{"formula": "P4/nmm HfSiS(001) on F-43m BeS(100)", "xc": "r2SCAN+rVV10", "minimum interfacial distance [Å]": 2.27, "interfacial dipole energy [eV]": -0.41}
{"formula": "orthorhombic AlCuNi", "sg": "Cmcm, no. 63", "xc": "r²SCAN", "principal EFG component Vzz at the Ni site [×10²¹ V/m²]": -1.95, "asymmetry parameter η of the Ni EFG tensor": 0.29, "absolute value of eQV_zz/h at the nickel nucleus [MHz]": 7.65, "highest nuclear quadrupole resonance frequency of nickel [MHz]": 3.88, "principal EFG component Vzz at the Cu site [×10²¹ V/m²]": -0.90, "asymmetry parameter η of the Cu EFG tensor": 0.35}
{"formula": "orthorhombic CeCsBr4", "sg": "Cmcm, no. 63", "xc": "r2SCAN+U", "E_above_hull [meV per atom]": 55, "calculated density [g/cm^3]": 3.67}
{"formula": "LaS(100) on V3S(110)", "xc": "r2SCAN+rVV10", "work of interfacial separation [J/m²]": 1.98, "minimum interfacial distance [Å]": 2.35, "contact potential difference (CPD) [eV]": -1.59}
{"formula": "monoclinic KPuO11N3", "sg": "C2/c, no. 15", "xc": "r²SCAN", "net spin moment [Bohr magnetons per atom]": 0.12}
{"formula": "tetragonal AlNi2Zr2Sb", "sg": "I-42d, no. 122", "xc": "r²SCAN", "shear modulus [GPa]": 81.3, "Young's modulus of elasticity [GPa]": 202, "Poisson's ratio σ": 0.25, "calculated density [g/cm^3]": 6.82, "modulus of hydrostatic compression [GPa]": 133, "universal anisotropy index A^U": 0.06}
{"formula": "hexagonal AgAcO2", "sg": "P63/mmc, no. 194", "xc": "r²SCAN", "mh* (ab plane) [m_e]": 3.1, "hole mass parallel to the c-axis [m_e]": 1.1}
{"formula": "rhombohedral AlZnPS", "sg": "R3m, no. 160", "xc": "r²SCAN", "remark": "signs depend on the cell's orientation", "r33^ion [pm/V]": 0.28, "r22^ion [pm/V]": 0.02, "r51^ion [pm/V]": 0.10, "r13^ion [pm/V]": 0.02}
{"formula": "cubic AlCo4Nb", "sg": "F-43m, no. 216", "case": "+1.5% uniaxial strain along [001]", "xc": "HSE", "lowest optical phonon frequency at Γ (imaginary shown as negative) [cm⁻¹]": -41.50}
{"formula": "hexagonal La2Si3O9", "sg": "P63/m, no. 176", "xc": "r²SCAN", "shear modulus [GPa]": 31.9, "Young's modulus of elasticity [GPa]": 81.2, "Poisson's ratio σ": 0.27, "calculated density [g/cm^3]": 4.15, "modulus of hydrostatic compression [GPa]": 59.6, "universal anisotropy index A^U": 0.17}
{"formula": "monoclinic AlGaIn2Sb3P", "sg": "Cm, no. 8", "xc": "r²SCAN", "average distance from Sb to its 4 nearest neighbors [Å]": 2.726}
{"formula": "hexagonal InIrSc", "sg": "P-62m, no. 189", "xc": "r²SCAN", "λ_dip (reflectance) [nm]": 670, "R_min at the reflectivity dip [%]": 40}
{"formula": "V2CoIrSi2", "sg": "Pm", "xc": "r2SCAN shifted to the HSE06 gap", "calculated absorption onset energy minus bandgap [eV]": 0.50, "direct absorption edge (α = 10 μm⁻¹) [eV]": 2.02, "direct absorption coefficient at 589 nm [per μm]": 21, "maximum theoretical PV efficiency for a 0.5-micrometer-thick absorber (direct absorption only) [%]": 20.7}
{"formula": "monoclinic Mn2Ca3Li4N6", "sg": "C2/m, no. 12", "xc": "r²SCAN", "formation energy per atom [eV atom⁻¹]": -0.83}
{"formula": "rhombohedral WTa3SeS7", "sg": "R3m, no. 160", "xc": "r2SCAN+rVV10", "second-order elastic constant C11 [GPa]": 209, "second-order elastic constant C12 [GPa]": 65.0, "second-order elastic constant C13 [GPa]": 9.1, "second-order elastic constant C33 [GPa]": 49.9, "second-order elastic constant C44 [GPa]": 13.2, "second-order elastic constant C14 [GPa]": 3.2}
{"formula": "AgAuGa2Se4", "sg": "I-4", "case": "+1.5% uniaxial strain along [100]", "xc": "SG4", "V/N [Å^3/atom]": 24.2}
{"formula": "orthorhombic magnesium orthoborate", "sg": "Pnnm, no. 58", "case": "Si(B) center", "xc": "r2SCAN with HSE06 band edges", "ε(+/-) − Ev [eV]": 5.30, "Ec − ε(+/-) [eV]": 1.96}
{"formula": "orthorhombic Ti2MnSbO8", "sg": "Cmmm, no. 65", "xc": "r2SCAN+U", "second-order elastic constant C44 [GPa]": 95.1, "second-order elastic constant C55 [GPa]": 56.6, "second-order elastic constant C66 [GPa]": 39.7}
{"formula": "orthorhombic Al6P5As", "sg": "C222, no. 21", "case": "at 2 GPa", "xc": "GGA-PBEsol", "V/N [Å^3/atom]": 20.4}
{"formula": "tetragonal AuZr2Mg", "sg": "P4mm, no. 99", "xc": "r²SCAN", "absorption cross section per particle volume (C_abs/V) for a small sphere immersed in water, 400 to 700 nm [μm²/μm³]": 15, "absorption cross section per particle volume (C_abs/V) for a small sphere immersed in water, 700 to 1350 nm [μm²/μm³]": 4.0}
{"formula": "monoclinic Ca8Sr3Ba", "sg": "Cm, no. 8", "xc": "r²SCAN", "mean atoms-in-molecules (AIM) charge on Ba [e]": 0.51, "mean atoms-in-molecules (AIM) charge on Sr [e]": 0.71, "mean atoms-in-molecules (AIM) charge on Ca [e]": -0.28}
{"formula": "cubic Lu3CdN", "sg": "Pm-3m, no. 221", "xc": "MACE-MPA-0 (machine-learned potential)", "lowest optical phonon frequency at Γ (imaginary shown as negative) [cm⁻¹]": 72.66}
{"formula": "Tl2BeSnF6", "sg": "P1", "xc": "r²SCAN", "V/N [Å^3/atom]": 17.9}
{"formula": "hexagonal CrTaGe", "sg": "P-62m, no. 189", "xc": "PET-OMat-S (machine-learned potential)", "remark": "without LO-TO splitting", "maximum zone-center phonon frequency (no LO-TO splitting) [cm⁻¹]": 340}
{"formula": "rhombohedral Al7Zn2Y3", "sg": "R-3m, no. 166", "xc": "r²SCAN", "imaginary part of the interband dielectric function at 0.5 eV": 65, "imaginary part of the interband dielectric function at 0.75 eV": 53, "imaginary part of the interband dielectric function at 1 eV": 49, "imaginary part of the interband dielectric function at 1.25 eV": 46, "imaginary part of the interband dielectric function at 1.5 eV": 44, "imaginary part of the interband dielectric function at 2 eV": 31}
{"formula": "HoTe(100)/SiO2(001) [P41212] contact", "xc": "r2SCAN+rVV10 with HSE06 band edges", "remark": "this method failed a lab check: a barrier's change between two metals on one substrate; 4f levels left out", "Schottky barrier height for electrons [eV]": 2.51, "Schottky barrier height for holes [eV]": 5.05}
{"formula": "LBO (LiB3O5)", "sg": "Pna21", "xc": "r2SCANh", "electronic contribution to the dielectric constant": 2.52, "lowest optical phonon frequency at Γ [cm⁻¹]": 115, "maximum phonon frequency ω_max at Γ (with NAC) [cm⁻¹]": 1587}
{"formula": "orthorhombic AlInSeS2", "sg": "Cmc21, no. 36", "xc": "r2SCAN+rVV10", "in-plane conduction-band effective mass [m_e]": 0.32, "electron DOS effective mass [m_e]": 0.30, "effective density of states in the conduction band at 300 K [per cm³]": 4.2e+18, "energy separation between the two lowest conduction bands [eV]": 0.85, "hole effective mass [m_e]": 1.1, "effective hole mass in the layer plane [m_e]": 1.6}
{"formula": "triclinic C12H12Br6N6Re", "sg": "P-1, no. 2", "xc": "HSE", "calculated band-gap energy [eV]": 2.98}
{"formula": "ReWS4", "case": "2D sheet", "xc": "TASK", "E_vac − EF [eV]": 4.04}
{"formula": "triclinic C20H14N4", "sg": "P-1, no. 2", "case": "at 3 GPa", "xc": "CAM-B3LYP", "calculated band-gap energy [eV]": 5.16}
{"formula": "tetragonal Ru2VTa", "sg": "P4/mmm, no. 123", "xc": "r²SCAN", "V/N [Å^3/atom]": 14.5}